DFT results

tetragonal CaAuCd₃ [I4mm] / MACE-MPA-0 (machine-learned potential) / volume of the conventional unit cell (Z = 2) 250.8 Å³
tetragonal Ce₄Cu₄O₄TeS₃ [I4mm] / DFT (PBEsol) / volume of the conventional unit cell (Z = 2) 519.6 Å³
rhombohedral TlSiP [R3m] / DFT (PBEsol) / volume of the conventional unit cell (hexagonal axes, 18 atoms) 438.5 Å³
orthorhombic Nb₄GaC₂ [Cmcm] / DFT (r2SCAN) / volume of the conventional unit cell 390.6 Å³ / number of formula units Z 4 / volume per atom 13.95 Å³